First-principles data

crystal  symmetry  theory  result
AuInO2  R-3m, No. 166  DFT-r2SCAN  mean phonon frequency 291 cm^-1; equivalent Debye temperature for the first phonon frequency moment 557 K; largest phonon band gap 59 cm^-1; ZPE 54.0 meV atom⁻¹; specific heat at constant volume at 298 K 0.237 kJ/(kg K)
CdZnSeS  P3m1, No. 156  DFT-r2SCAN  average phonon frequency of the Cd atoms 107 cm^-1; average phonon frequency of the Zn atoms 129 cm^-1; average phonon frequency of the Se atoms 160 cm^-1; average phonon frequency of the S atoms 238 cm^-1
MgMnGa2O6  R3, No. 146  r2SCAN+U  average phonon frequency of the Mg atoms 342 cm^-1; average phonon frequency of the Mn atoms 354 cm^-1; average phonon frequency of the Ga atoms 229 cm^-1; average phonon frequency of the O atoms 484 cm^-1
BaCuSi2O6  I41/acd  DFT-r2SCAN  average phonon frequency of the Ba atoms 89 cm^-1; average phonon frequency of the Cu atoms 223 cm^-1; average phonon frequency of the Si atoms 588 cm^-1; average phonon frequency of the O atoms 491 cm^-1
CuMnCrS4  Imma, No. 74  DFT-r2SCAN  mean phonon frequency 240 cm^-1; equivalent Debye temperature for the first phonon frequency moment 461 K; largest phonon band gap 0 cm^-1; ZPE 44.7 meV atom⁻¹; specific heat at constant volume at 298 K 0.517 kJ/(kg K)
ZnCr2Te4  Fd-3m, No. 227  r2SCAN+rVV10  mean phonon frequency 146 cm^-1; equivalent Debye temperature for the first phonon frequency moment 281 K; largest phonon band gap 29 cm^-1; ZPE 27.2 meV atom⁻¹; specific heat at constant volume at 298 K 0.245 kJ/(kg K)
Zn3Fe8GaO16  Pm, No. 6  r2SCAN+U  mean phonon frequency 349 cm^-1; equivalent Debye temperature for the first phonon frequency moment 670 K; largest phonon band gap 0 cm^-1; ZPE 65.0 meV atom⁻¹; specific heat at constant volume at 298 K 0.560 kJ/(kg K)
BiO2 (bismuth dioxide)  C2/c, No. 15  DFT-r2SCAN  average phonon frequency of the Bi atoms 128 cm^-1; average phonon frequency of the O atoms 386 cm^-1